Na2CdSiSeTe3 in Cm / DFT-r2SCAN / min. optical phonon freq. at Γ (imag. as negative): 45.34 1/cm
MnW₂Ti in F4̄3m / DFT-r2SCAN / interband part of Im ε(ω) at a photon energy of 0.5 eV: 71 / interband part of Im ε(ω) at a photon energy of 0.75 eV: 68 / interband part of Im ε(ω) at a photon energy of 1 eV: 58 / interband part of Im ε(ω) at a photon energy of 1.25 eV: 49 / interband part of Im ε(ω) at a photon energy of 1.5 eV: 45 / interband part of Im ε(ω) at a photon energy of 2 eV: 30
CuBaF₅ in C2/m / DFT-r2SCAN / ΔE_hull: 25 meV per atom / cohesion energy: 4.26 eV atom⁻¹ / ρ: 5.17 g/cm³
Bi₂Tl₆Cs in P4/mmm / r2SCAN+rVV10 / interband part of Im ε(ω) at a photon energy of 3 eV: 12 / interband part of Im ε(ω) at a photon energy of 5 eV: 4.3
ordered MgS₀.₁₂₅Se₀.₈₇₅ in P3m1 / PET-OMat-S (machine-learned potential) / volume per atom: 26.4 Å³/atom
Lu2PoS2 in Immm / r2SCAN+rVV10 / ΔE_hull: 21 meV per atom / cohesion energy: 5.49 eV atom⁻¹ / ρ: 7.24 g/cm³ / energy of formation including the spin-orbit interaction: -1.893 eV atom⁻¹
RbKHgTe in F-43m / DFT-r2SCAN / ΔHf: -0.90 eV atom⁻¹
ZnₓMg₁₋ₓO (x = 0.75) in P6₃mc, random solid solution / DFT-r2SCAN / ΔE_mix: -3.0 meV per atom / regular solution parameter Ω: -0.032 eV per shared site / ρ: 5.00 g/cm³ / relative volume deviation from Vegard's law: 0.0 %
SnSi₂O₆ in Ima2 / DFT-r2SCAN / ρ: 3.385 g/cm³ / average nearest-neighbor distance: 1.648 angstrom / lattice parameter along the a axis: 9.378 angstrom / b lattice parameter: 4.991 angstrom / unit-cell parameter c: 11.36 angstrom / average distance between Si and its 4 nearest neighbours: 1.616 angstrom
Ca3Ta2O8 in C2/c / DFT-r2SCAN / root mean square displacement (RMSD) of Ca along the crystallographic a axis at 298 K: 0.089 angstrom / b-axis RMS displacement of Ca at 298 K: 0.079 angstrom / root-mean-square displacement of calcium along the c axis at 298 K: 0.106 angstrom / root mean square displacement (RMSD) of Ta along the crystallographic a axis at 298 K: 0.071 angstrom / b-axis RMS displacement of Ta at 298 K: 0.066 angstrom / root-mean-square displacement of tantalum along the c axis at 298 K: 0.066 angstrom
Co₂Y₃Ge₄ in C2/m / DFT-r2SCAN / 1D u_rms(Y) at 298 K: 0.076 angstrom / 1D u_rms(Co) at 298 K: 0.079 angstrom / 1D u_rms(Ge) at 298 K: 0.079 angstrom
InMo₃C₂ in P6₃/mmc / DFT-HSE06 / calculated E_gap: 0.00 eV